Computed values

According to r2SCAN, MgSc<sub>5</sub>Sn<sub>3</sub> in No. 193 has a net spin magnetisation including spin-orbit coupling of 2.56 μB per formula unit.